Calculated properties

WMo3Te2S6 [P-6m2, no. 187], 300 K; r2SCAN+rVV10; median heat-carrier MFP: 170 nm; median group velocity vg of the heat carriers: 3.0 km s⁻¹; median relaxation time of heat-carrying phonons: 38 ps
dolomite-type MgSn(BO3)2, 300 K; r²SCAN; median heat-carrier MFP: 58 nm; median group velocity vg of the heat carriers: 4.0 km s⁻¹; median relaxation time of heat-carrying phonons: 13 ps